Crystal, Space group, System, Theory, Remark, Result
GeP3, R-3m, holes, HSE06 + spin-orbit coupling, -, highest power factor over relaxation time (300 K) 0.25 ×10¹⁰ W/(m K² s); highest power factor over relaxation time (600 K) 1.1 ×10¹⁰ W/(m K² s); highest power factor over relaxation time (900 K) 2.5 ×10¹⁰ W/(m K² s)
BaS4O13, C2/c, electrons, r2SCAN + spin-orbit coupling, -, highest power factor over relaxation time (300 K) 3.6 ×10¹⁰ W/(m K² s); highest power factor over relaxation time (600 K) 8.3 ×10¹⁰ W/(m K² s); highest power factor over relaxation time (900 K) 11 ×10¹⁰ W/(m K² s)
HoHO (holmium hydride oxide), #216, holes, HSE06, -, highest power factor over relaxation time (300 K) 64 ×10¹⁰ W/(m K² s); highest power factor over relaxation time (600 K) 130 ×10¹⁰ W/(m K² s); highest power factor over relaxation time (900 K) 160 ×10¹⁰ W/(m K² s)
Mg2CdZnSe4, I-42m, electrons, HSE06 + spin-orbit coupling, -, highest power factor over relaxation time (300 K) 1.7 ×10¹⁰ W/(m K² s); highest power factor over relaxation time (600 K) 4.6 ×10¹⁰ W/(m K² s); highest power factor over relaxation time (900 K) 8.2 ×10¹⁰ W/(m K² s)
Ca2N3Nb, #15, electrons, r2SCAN + spin-orbit coupling, -, highest power factor over relaxation time (300 K) 7.0 ×10¹⁰ W/(m K² s); highest power factor over relaxation time (600 K) 19 ×10¹⁰ W/(m K² s); highest power factor over relaxation time (900 K) 34 ×10¹⁰ W/(m K² s)
YOF, Pnma, holes, HSE06 + spin-orbit coupling, -, highest power factor over relaxation time (300 K) 35 ×10¹⁰ W/(m K² s); highest power factor over relaxation time (600 K) 71 ×10¹⁰ W/(m K² s); highest power factor over relaxation time (900 K) 90 ×10¹⁰ W/(m K² s)
ordered InAs0.75P0.25, #215, holes, r2SCAN + spin-orbit coupling, "The undoped crystal's own electrons and holes change the coefficient by 10 μV/K or more up to 10¹⁸ per cm³ at 600 K and up to 10¹⁹ at 900 K, and the second set's often at heavier doping and lower temperature too. Those values, of which some even have their sign reversed, hang on the gap, and on giving electrons and holes the same relaxation time. r2SCAN usually makes a gap too narrow. HSE06 gives these bands a gap of 0.57 eV", highest power factor over relaxation time (300 K) 8.8 ×10¹⁰ W/(m K² s); highest power factor over relaxation time (600 K) 31 ×10¹⁰ W/(m K² s); highest power factor over relaxation time (900 K) 62 ×10¹⁰ W/(m K² s)
magnesium metasilicate post-perovskite, -, holes, r2SCAN + spin-orbit coupling, -, highest power factor over relaxation time (300 K) 40 ×10¹⁰ W/(m K² s); highest power factor over relaxation time (600 K) 85 ×10¹⁰ W/(m K² s); highest power factor over relaxation time (900 K) 100 ×10¹⁰ W/(m K² s)
La3BiO6, R-3, electrons, r2SCAN + spin-orbit coupling, "The electrons are so heavy that they may hop rather than move in bands, which the calculation assumes", highest power factor over relaxation time (300 K) 3.6 ×10¹⁰ W/(m K² s); highest power factor over relaxation time (600 K) 2.5 ×10¹⁰ W/(m K² s); highest power factor over relaxation time (900 K) 1.9 ×10¹⁰ W/(m K² s)
ordered In0.875Al0.125As, #216, holes, r2SCAN + spin-orbit coupling, "The undoped crystal's own electrons and holes change the coefficient by 10 μV/K or more up to 10¹⁸ per cm³ at 600 K and up to 10¹⁹ at 900 K, and the second set's often at heavier doping and lower temperature too. Those values, of which some even have their sign reversed, hang on the gap, and on giving electrons and holes the same relaxation time. r2SCAN usually makes a gap too narrow. HSE06 gives these bands a gap of 0.63 eV", highest power factor over relaxation time (300 K) 8.1 ×10¹⁰ W/(m K² s); highest power factor over relaxation time (600 K) 27 ×10¹⁰ W/(m K² s); highest power factor over relaxation time (900 K) 47 ×10¹⁰ W/(m K² s)
PdRuSb2Zr2, #122, holes, HSE06 + spin-orbit coupling, -, highest power factor over relaxation time (300 K) 22 ×10¹⁰ W/(m K² s); highest power factor over relaxation time (600 K) 61 ×10¹⁰ W/(m K² s); highest power factor over relaxation time (900 K) 90 ×10¹⁰ W/(m K² s)
InNa3O8P2, #12, holes, HSE06 + spin-orbit coupling, -, highest power factor over relaxation time (300 K) 7.2 ×10¹⁰ W/(m K² s); highest power factor over relaxation time (600 K) 17 ×10¹⁰ W/(m K² s); highest power factor over relaxation time (900 K) 22 ×10¹⁰ W/(m K² s)
vacancy-ordered double perovskite cesium hexaiodostannate, -, electrons, r2SCAN + spin-orbit coupling, "The undoped crystal's own electrons and holes change the coefficient by 10 μV/K or more up to 10¹⁸ per cm³ at 300 K, up to 10¹⁹ at 600 K and up to 10¹⁹ at 900 K, and the second set's often at heavier doping and lower temperature too. Those values hang on the gap, and on giving electrons and holes the same relaxation time. r2SCAN usually makes a gap too narrow. HSE06 gives these bands a gap of 0.64 eV", highest power factor over relaxation time (300 K) 1.9 ×10¹⁰ W/(m K² s); highest power factor over relaxation time (600 K) 5.3 ×10¹⁰ W/(m K² s); highest power factor over relaxation time (900 K) 9.2 ×10¹⁰ W/(m K² s)
BaY2ZnO5, Pnma, holes, HSE06 + spin-orbit coupling, -, highest power factor over relaxation time (300 K) 13 ×10¹⁰ W/(m K² s); highest power factor over relaxation time (600 K) 27 ×10¹⁰ W/(m K² s); highest power factor over relaxation time (900 K) 34 ×10¹⁰ W/(m K² s)
KAuF4, I4/mcm, holes, HSE06 + spin-orbit coupling, "The holes are so heavy that they may hop rather than move in bands, which the calculation assumes", highest power factor over relaxation time (300 K) 18 ×10¹⁰ W/(m K² s); highest power factor over relaxation time (600 K) 17 ×10¹⁰ W/(m K² s); highest power factor over relaxation time (900 K) 14 ×10¹⁰ W/(m K² s)
Ba2O6PtZr, #225, holes, HSE06 + spin-orbit coupling, -, highest power factor over relaxation time (300 K) 16 ×10¹⁰ W/(m K² s); highest power factor over relaxation time (600 K) 30 ×10¹⁰ W/(m K² s); highest power factor over relaxation time (900 K) 35 ×10¹⁰ W/(m K² s)
Ag2Se2Sr, #164, holes, HSE06 + spin-orbit coupling, -, "highest power factor over relaxation time (with a coefficient of at least 100 microvolt per K, 600 K) 27 ×10¹⁰ W/(m K² s)"
rock-salt tin monoselenide, -, electrons, HSE06 + spin-orbit coupling, -, highest power factor over relaxation time (300 K) 25 ×10¹⁰ W/(m K² s); highest power factor over relaxation time (600 K) 48 ×10¹⁰ W/(m K² s); highest power factor over relaxation time (900 K) 77 ×10¹⁰ W/(m K² s)
CdCu2GeSe3Te, #8, electrons, r2SCAN + spin-orbit coupling, "The undoped crystal's own electrons and holes change the coefficient by 10 μV/K or more up to 10¹⁸ per cm³ at 600 K and up to 10¹⁹ at 900 K, and the second set's often at heavier doping and lower temperature too. Those values hang on the gap, and on giving electrons and holes the same relaxation time. r2SCAN usually makes a gap too narrow. HSE06 gives these bands a gap of 0.72 eV", highest power factor over relaxation time (300 K) 2.8 ×10¹⁰ W/(m K² s); highest power factor over relaxation time (600 K) 9.7 ×10¹⁰ W/(m K² s); highest power factor over relaxation time (900 K) 18 ×10¹⁰ W/(m K² s)
Cu2Se2SiTe2Zn, #5, holes, r2SCAN + spin-orbit coupling, "The undoped crystal's own electrons and holes change the coefficient by 10 μV/K or more up to 10¹⁸ per cm³ at 600 K and up to 10¹⁹ at 900 K, and the second set's often at heavier doping and lower temperature too. Those values, of which some even have their sign reversed, hang on the gap, and on giving electrons and holes the same relaxation time. r2SCAN usually makes a gap too narrow. HSE06 gives these bands a gap of 1.24 eV", highest power factor over relaxation time (300 K) 10 ×10¹⁰ W/(m K² s); highest power factor over relaxation time (600 K) 35 ×10¹⁰ W/(m K² s); highest power factor over relaxation time (900 K) 60 ×10¹⁰ W/(m K² s)
GaHf2Ni2Sb, #122, electrons, r2SCAN + spin-orbit coupling, "The undoped crystal's own electrons and holes change the coefficient by 10 μV/K or more up to 10¹⁸ per cm³ at 600 K and up to 10¹⁹ at 900 K, and the second set's often at heavier doping and lower temperature too. Those values hang on the gap, and on giving electrons and holes the same relaxation time. HSE06 gives these bands a gap of 0.50 eV", highest power factor over relaxation time (300 K) 15 ×10¹⁰ W/(m K² s); highest power factor over relaxation time (600 K) 37 ×10¹⁰ W/(m K² s); highest power factor over relaxation time (900 K) 64 ×10¹⁰ W/(m K² s)
Ag2CuO4P, #1, electrons, HSE06 + spin-orbit coupling, -, highest power factor over relaxation time (300 K) 4.2 ×10¹⁰ W/(m K² s); highest power factor over relaxation time (600 K) 11 ×10¹⁰ W/(m K² s); highest power factor over relaxation time (900 K) 20 ×10¹⁰ W/(m K² s)
GaLa5Se8, #82, electrons, r2SCAN + spin-orbit coupling, -, highest power factor over relaxation time (300 K) 5.5 ×10¹⁰ W/(m K² s); highest power factor over relaxation time (600 K) 17 ×10¹⁰ W/(m K² s); highest power factor over relaxation time (900 K) 26 ×10¹⁰ W/(m K² s)
α-silver gallium oxide, -, holes, r2SCAN + spin-orbit coupling, "The undoped crystal's own electrons and holes change the coefficient by 10 μV/K or more up to 10¹⁸ per cm³ at 900 K, and the second set's often at heavier doping and lower temperature too. Those values hang on the gap, and on giving electrons and holes the same relaxation time. r2SCAN usually makes a gap too narrow. HSE06 gives these bands a gap of 2.01 eV", highest power factor over relaxation time (300 K) 43 ×10¹⁰ W/(m K² s); highest power factor over relaxation time (600 K) 87 ×10¹⁰ W/(m K² s); highest power factor over relaxation time (900 K) 110 ×10¹⁰ W/(m K² s)
kesterite copper zinc germanium selenide, -, electrons, r2SCAN + spin-orbit coupling, "The undoped crystal's own electrons and holes change the coefficient by 10 μV/K or more up to 10¹⁸ per cm³ at 600 K and up to 10¹⁹ at 900 K, and the second set's often at heavier doping and lower temperature too. Those values hang on the gap, and on giving electrons and holes the same relaxation time. r2SCAN usually makes a gap too narrow. HSE06 gives these bands a gap of 0.99 eV", "highest power factor over relaxation time (with a coefficient of at least 100 microvolt per K, 300 K) 1.0 ×10¹⁰ W/(m K² s)"
Ba3SSe2, #71, holes, HSE06 + spin-orbit coupling, -, highest power factor over relaxation time (300 K) 18 ×10¹⁰ W/(m K² s); highest power factor over relaxation time (600 K) 42 ×10¹⁰ W/(m K² s); highest power factor over relaxation time (900 K) 61 ×10¹⁰ W/(m K² s)
ordered W0.5Mo0.5Se2, #187, holes, HSE06 + spin-orbit coupling, -, highest power factor over relaxation time (300 K) 6.8 ×10¹⁰ W/(m K² s); highest power factor over relaxation time (600 K) 15 ×10¹⁰ W/(m K² s); highest power factor over relaxation time (900 K) 24 ×10¹⁰ W/(m K² s)
CaF7V, #11, electrons, r2SCAN + spin-orbit coupling, "The electrons are so heavy that they may hop rather than move in bands, which the calculation assumes", highest power factor over relaxation time (300 K) 6.9 ×10¹⁰ W/(m K² s); highest power factor over relaxation time (600 K) 5.7 ×10¹⁰ W/(m K² s); highest power factor over relaxation time (900 K) 4.3 ×10¹⁰ W/(m K² s)
Cu2ZnSnS4, P-42c, electrons, HSE06 + spin-orbit coupling, -, "highest power factor over relaxation time (with a coefficient of at least 100 microvolt per K, 300 K) 1.6 ×10¹⁰ W/(m K² s); highest power factor over relaxation time (with a coefficient of at least 100 microvolt per K, 600 K) 4.5 ×10¹⁰ W/(m K² s); highest power factor over relaxation time (with a coefficient of at least 100 microvolt per K, 900 K) 19 ×10¹⁰ W/(m K² s)"
hexagonal cadmium sulphide, -, holes, r2SCAN + spin-orbit coupling, -, highest power factor over relaxation time (300 K) 11 ×10¹⁰ W/(m K² s); highest power factor over relaxation time (600 K) 34 ×10¹⁰ W/(m K² s); highest power factor over relaxation time (900 K) 58 ×10¹⁰ W/(m K² s)
GaLiO6Si2 clinopyroxene, #15, holes, HSE06 + spin-orbit coupling, -, highest power factor over relaxation time (300 K) 14 ×10¹⁰ W/(m K² s); highest power factor over relaxation time (600 K) 23 ×10¹⁰ W/(m K² s); highest power factor over relaxation time (900 K) 27 ×10¹⁰ W/(m K² s)
InGaTe3, Cc, electrons, r2SCAN + spin-orbit coupling, "The undoped crystal's own electrons and holes change the coefficient by 10 μV/K or more up to 10¹⁸ per cm³ at 900 K, and the second set's often at heavier doping and lower temperature too. Those values hang on the gap, and on giving electrons and holes the same relaxation time. r2SCAN usually makes a gap too narrow. HSE06 gives these bands a gap of 1.18 eV", "highest power factor over relaxation time (with a coefficient of at least 100 microvolt per K, 600 K) 34 ×10¹⁰ W/(m K² s)"